Computed values

ZrTe3 (P21/m) by vdW-DF-cx → single-layer E_vac − E_VBM (E_vac − EF for a metal) 5.01 eV, vacuum-level shift from one side of a freestanding layer to the other 0.00 eV, calculated Eg(monolayer) − Eg(bulk) 0.00 eV, net magnetic moment per unit area of a freestanding monolayer 0 μB per nm², exfoliation energy 27.7 meV/Å^2
Tb2O2BrCl (P4/nmm) by rev-vdW-DF2 (remark: 4f levels left out) → single-layer E_vac − E_VBM (E_vac − EF for a metal) 7.45 eV, calculated minimum vertical gap of the isolated monolayer minus its band gap 0.00 eV, calculated Eg(monolayer) − Eg(bulk) 0.15 eV, vacuum-level shift from one side of a freestanding layer to the other 0.00 eV